Calculated properties

Task: estimate the perturbation theory (r2SCAN) result for Cu3ScSe3 [R-3] (temperature: 300, bands: hse06, carriers: electrons, doping: 19).
Answer: electronic dielectric constant supplied to AMSET 12.0

Task: estimate the perturbation theory (r2SCAN) result for SiC4 [Pn-3m] (temperature: 900, bands: hse06, carriers: holes, doping: 19).
Answer: electronic dielectric constant supplied to AMSET 3.3